r2SCAN+rVV10 predicts that C<sub>6</sub>H<sub>6</sub>Cl<sub>2</sub>FeN<sub>2</sub>S<sub>2</sub> [C2/c] has a compression modulus of 19 GPa.
r2SCAN meta-GGA predicts that tantalum heminitride (Ta<sub>2</sub>N) [P-3m1] has a compression modulus of 292 GPa. Measurements on Ta2N (phase not stated) find a bulk modulus of 360 GPa.